Calculated properties

- Na4SSe [P4/mmm]: MS2 cell volume V 145.6 Å³, number of atoms in the cell 6
- chalcopyrite silver gallium telluride: r²SCANh cell volume V (16 atoms) 489.1 Å³
- TaTi2WMo2 [P4/mmm]: hybrid DFT (HSE06) cell volume V 95.74 Å³, number of formula units Z 1
- triclinic C$_{21}$H$_{14}$N$_{2}$OS [P$\bar{1}$]: r²SCAN+rVV10 cell volume V (Z = 2) 782.3 Å³
- Ir4Sb3Te5 [R3]: DFT (r2SCAN) cell volume V (hexagonal axes, Z = 3) 807.8 Å³
- hexagonal V$_{3}$N [P6$_{3}$22]: DFT (PBEsol) cell volume V (Z = 2) 89.26 Å³
- high-temperature Ru$_{2}$Ge$_{3}$: PET-MAD-S 1.6 (machine-learned potential) cell volume V 306.4 Å³, number of formula units Z 4, volume per atom 15.32 Å³
- trigonal Mg$_{3}$Ni$_{4}$Sn$_{2}$ [P$\bar{3}$m1]: DFT (r2SCAN) cell volume V 133.7 Å³, number of formula units Z 1
- cubic HfZr$_{3}$C$_{4}$ [Pm$\bar{3}$m]: PBE+rVV10L cell volume V 102.8 Å³, number of formula units Z 1
- anti-Th3P4-type Pr$_{4}$As$_{3}$: DFT (r2SCAN) cell volume V (28 atoms) 753.2 Å³
- InNiPdSn [P3m1]: revPBE cell volume V 85.80 Å³, number of atoms in the cell 4
- hexagonal ordered Hf$_{0.75}$Ti$_{0.25}$ [P6$_{3}$/mmc]: DFT (r2SCAN) cell volume V (8 atoms) 168.3 Å³
- trigonal Al$_{2}$CF$_{2}$ [P$\bar{3}$m1]: optB88-vdW cell volume V 52.54 Å³, number of atoms in the cell 5
- trigonal BaGaSnH [P3m1]: DFT (PBEsol) cell volume V 92.49 Å³, number of formula units Z 1
- monoclinic BaAgZnF$_{7}$ [P2$_{1}$/c]: DFT (r2SCAN) cell volume V (Z = 4) 552.0 Å³
- monoclinic ZrTe$_{2}$O$_{8}$ [P2]: DFT (r2SCAN) cell volume V (Z = 1) 142.2 Å³